At the HSE06 level, SrLa2MnAl2O9 (P4/nmm) shows a unit cell volume (30 atoms) of 324.9 Å³.

According to PET-OMAD-S (machine-learned potential), Sb (Cmmm) has a unit-cell volume (2 atoms) of 57.37 Å³.

According to HSE06, orthorhombic CdGaON (Pca2₁, no. 29) has a conventional cell volume of 214.7 Å³ and a number of formula units Z of 4.

At the PET-OMAD-S (machine-learned potential) level, rhombohedral HfSn₃S₈ (R-3m, no. 166) shows a unit cell volume (hexagonal axes, 36 atoms) of 822.5 Å³.

According to PBEsol, monoclinic InSc₃Al₂N₆ (Cm, no. 8) has a unit-cell volume of 294.1 Å³ and a number of atoms in the cell of 24.

At the r²SCAN level, orthorhombic NaNi₃O₅ (Pnma, no. 62) shows a conventional cell volume of 355.0 Å³, a number of formula units Z of 4 and a volume per atom of 9.860 Å³.

According to PBEsol, Ba2Zn2O2SeTe (P3m1) has a volume of the conventional unit cell of 189.4 Å³, a number of formula units Z of 1 and a volume per atom of 23.67 Å³.

At the r²SCAN level, tetragonal La₂ScRh₄Al (I4/mmm, no. 139) shows a volume of the unit cell (16 atoms) of 295.4 Å³.

According to SevenNet-0 (machine-learned potential), tetragonal Mg₂ZnSe₂Te (I-4m2, no. 119) has a volume of the conventional unit cell (Z = 2) of 335.8 Å³ and a volume per atom of 27.99 Å³.

At the PBE level, orthorhombic barium iodide (Pnma, no. 62) shows a conventional cell volume (Z = 4) of 713.3 Å³.

At the rev-vdW-DF2 level, gray arsenic shows a cell volume V (hexagonal axes) of 131.5 Å³ and a number of atoms in the cell of 6.

At the r²SCAN level, tetragonal CsIn₃ (I-4m2, no. 119) shows a unit-cell volume of 859.7 Å³ and a number of atoms in the cell of 24.

At the r2SCAN+rVV10 level, monoclinic rubidium germanium bromide (Cc, no. 9) shows a volume of the unit cell of 678.2 Å³ and a number of atoms in the cell of 20.

According to HSE12s, BaTaN3 (Cmcm) has a cell volume V of 354.2 Å³ and a number of formula units Z of 4.

According to r²SCAN, Fe3Al2Si4 (Cmcm) has a cell volume V of 438.5 Å³ and a number of formula units Z of 4.

At the r2SCAN+U level, monoclinic HfV₄O₆ (C2, no. 5) shows a cell volume V of 241.1 Å³ and a number of formula units Z of 2.

According to PET-OMAD-S (machine-learned potential), Ag5Sn (C2/m) has a unit-cell volume (12 atoms) of 211.8 Å³.

According to PET-MAD-S 1.6 (machine-learned potential), YIn2N3 (P-3m1) has a unit cell volume (6 atoms) of 79.04 Å³.

According to r2SCAN+U, orthorhombic CuCoVO₄ (Cmcm, no. 63) has a volume of the conventional unit cell (28 atoms) of 307.7 Å³.

At the rVV10 level, monoclinic C₃IN (P2₁/m, no. 11) shows a unit cell volume of 203.9 Å³ and a number of formula units Z of 2.

According to rVV10, monoclinic NbTi₂Sn₂S₁₀ (C2/m, no. 12) has a unit cell volume of 651.1 Å³ and a number of atoms in the cell of 30.

According to r²SCAN, trigonal Hf₅N₄ (P-3m1, no. 164) has a conventional cell volume (9 atoms) of 115.7 Å³.

According to r2SCAN+rVV10, orthorhombic vanadium(III) oxybromide (Pmmn, no. 59) has a cell volume V (Z = 2) of 107.3 Å³.

At the r²SCAN level, rhombohedral Sr₂CaB₆O₁₂ (R-3, no. 148) shows a cell volume (hexagonal axes) of 736.7 Å³, a number of formula units Z of 3 and a volume per atom of 11.69 Å³.

According to rVV10, MoTe2 (P21/m) has a volume of the conventional unit cell of 320.6 Å³ and a number of formula units Z of 4.

At the rVV10 level, trigonal HgAlSI (P3m1, no. 156) shows a volume of the unit cell of 119.1 Å³, a number of atoms in the cell of 4 and a volume per atom of 29.79 Å³.

At the PBEsol level, trigonal Be₃Hg₃SeTe₅ (P3m1, no. 156) shows a unit cell volume of 325.1 Å³ and a number of formula units Z of 1.

At the PBEsol level, cubic MgSc₃N₄ (Pm-3m, no. 221) shows a cell volume (8 atoms) of 88.00 Å³.

At the r2SCAN+U level, rhombohedral MnTcBr₆ (R-3, no. 148) shows a unit cell volume (hexagonal axes) of 651.4 Å³ and a number of atoms in the cell of 24.

According to vdW-DF, trigonal CsKRb₂Zr₂F₁₂ (P3m1, no. 156) has a volume of the conventional unit cell of 344.6 Å³ and a number of formula units Z of 1.

At the r²SCAN level, tetragonal DyTiSi (P4/nmm, no. 129) (remark: doubtful) shows a unit cell volume of 125.3 Å³ and a number of atoms in the cell of 6.

According to MS2, tetragonal NbNi₂Al₃ (P4/mmm, no. 123) has a volume of the unit cell of 79.69 Å³ and a number of atoms in the cell of 6.